Calculated properties

Within r2SCAN, YZrB4 (Pmmm) is found to have a unit cell volume of 67.02 Å³ and a number of atoms in the cell of 6. the strontium silicide SrSi2 (P4332, cubic) was studied in PET-OMAD-S (machine-learned potential), where its volume of the conventional unit cell equals 273.3 Å³ and its number of formula units Z equals 4. Ti2ZnSn intermetallic (P4/mmm, tetragonal) was studied in HSE06, where its conventional cell volume (4 atoms) equals 68.32 Å³ and its volume per atom equals 17.08 Å³. C6H15N3O7 (P21, monoclinic) was studied in r²SCAN+D3(BJ), where its cell volume equals 519.8 Å³ and its number of atoms in the cell equals 62.